{"formula": "rhombohedral Al4C3", "case": "+3% [11-20] uniaxial strain", "xc": "PBEsol on HSE06 bands + SOC", "electron mobility at 300 K (mean over directions) [cm²/(V s)]": 210.7, "electron mobility at 300 K (along the stress) [cm²/(V s)]": 467.9, "electron mobility at 300 K (across the stress, on average) [cm²/(V s)]": 82.08, "hole mobility at 300 K (mean over directions) [cm²/(V s)]": 63.65, "hole mobility at 300 K (along the stress) [cm²/(V s)]": 33.88, "hole mobility at 300 K (across the stress, on average) [cm²/(V s)]": 78.53}
{"formula": "Zr3VS8", "sg": "R-3m", "xc": "r2SCAN+rVV10", "shear modulus [GPa]": 18.8, "Young's modulus [GPa]": 48.1, "Poisson ratio": 0.28, "density [g/cm³]": 3.62, "hydrostatic bulk modulus [GPa]": 28.5, "universal anisotropy index": 13}